Q: What does HSE06 give for CaLa2Li3 in P4/mmm, #123?
A: The density of states within about 0.2 eV of the Fermi level is 0.963 states/eV per atom.

Task: estimate the optPBE-vdW result for FeRh3Al2 in P4/mmm (+3% uniaxial strain along [100]).
Answer: density of states within about 0.2 eV of the Fermi level 0.574 states/eV per atom, spin polarisation near the Fermi level -62.14 %, largest spin moment on one atom 3.137 μB, energy relative to the unstrained cell 5.680 meV/atom and uniaxial stress, positive in tension 3.891 GPa

Task: estimate the LDA result for Zr5Te4 in I4/m (+1.6% biaxial strain in the (001) plane).
Answer: density of states within about 0.2 eV of the Fermi level 0.665 states/eV per atom

Q: What does PBEsol+D3(BJ) give for CaMgAgAuZn in C2221, #20?
A: The density of states within about 0.2 eV of the Fermi level is 0.488 states/eV per atom.

Q: What does WC give for CoPdAu2Sn4(010) in C2/m, #12 (slab thickness = 6.2 Å)?
A: The density of states within about 0.2 eV of the Fermi level is 0.568 states/eV per atom.

Task: estimate the SOGGA result for Y2Co4Si3P in P4mm, #99 (ferromagnetic).
Answer: density of states within about 0.2 eV of the Fermi level 0.621 states/eV per atom, spin polarisation near the Fermi level 15.10 % and largest spin moment on one atom 0.295 μB

Q: What does PBEsol give for VAu3(100) in P4/nmm, #129 (slab thickness = 9.3 Å)?
A: The density of states within about 0.2 eV of the Fermi level is 0.524 states/eV per atom.

Q: What does LDA give for the (010) surface of NiV2Se4 in C2/m (5.0 Å film)?
A: The density of states within about 0.2 eV of the Fermi level is 0.634 states/eV per atom.